DFT results

We ran r²SCAN on O12ScSr4Ti3 (No. 229) and found that its real part of the dielectric function at 633 nm is 4.4 and its imaginary part of the dielectric function at 633 nm is 0.05. We ran r2SCAN+U on Cs2O13V5 (No. 107) and found that its Neel temperature is 8.9 K, its mean-field ordering temperature is 21 K, its Weiss constant θ is -21 K, its spin-wave bandwidth is 11 meV and its largest spin-wave velocity is 9.0 km/s. When Ti4SiN2 (Cmcm) is calculated with r²SCAN, the Ti 3d PDOS at EF (states/eV/Ti atom) is 0.79, the Si 3p PDOS at EF (states/eV/Si atom) is 0.10 and the N 2p PDOS at EF (states/eV/N atom) is 0.062. When SrPdAl5 (P4/mmm) is calculated with r²SCAN, the mean atomic volume is 20 Å³/atom. We ran r²SCAN on barium gallate (No. 36) (remark: without LO-TO splitting) and found that its top zone-centre optical mode is 805 cm^-1. We ran r2SCAN+rVV10, from the Fermi surface on SbTe3Y4 (No. 221) and found that its average Drude plasma frequency is 4.97 eV. We ran r2SCAN+rVV10 on CuK5Sb2 (No. 166) and found that its K/G is 3.09, its longitudinal sound velocity vL is 2.98 km/s, its transverse elastic wave velocity vt is 1.42 km/s, its average acoustic velocity is 1.59 km/s, its Debye temperature θD is 145 K and its theoretical minimum κL is 0.30 W m-1 K-1. When a (100)-oriented film of Ir3Mg2Zn6 (thickness t ≈ 9 Å (ordered-cell indices), Cd substitution at the outermost Mg sites) is calculated with r²SCAN, the E_vac − EF is 4.2 eV. When CuMnNiZn (No. 216) is calculated with r²SCAN, the free-carrier plasma frequency is 7.27 eV, the RMS Fermi velocity is 7.15 ×10⁵ m/s, the ρ·λ is 7.31 ×10⁻¹⁶ Ω m² and the transport spin polarization Pt is 45 %. We ran GGA-PBEsol on a (11-20)-oriented film of AsCuMg (with a thickness of about 8 Å, orientation given in the ordered crystal's own axes) and found that its electron affinity (EA) is 4.2 eV. We ran GGA-PBEsol on AgGa2NaTe4 (No. 82) ((001)-plane biaxial strain: -1.5%) and found that its lowest zone-center optical phonon frequency (negative if imaginary) is 19.00 cm^-1. We ran HSE06 + SOC on holes in the valence band of Au2CaF12 (No. 5) (remark: The holes are so heavy that they may hop rather than move in bands, which the calculation assumes) and found that its (S²σ/τ)_max at room temperature is 4.9 ×10¹⁰ W/(m K² s), its (S²σ/τ)_max at T = 600 K is 3.9 ×10¹⁰ W/(m K² s) and its (S²σ/τ)_max at T = 900 K is 3.1 ×10¹⁰ W/(m K² s).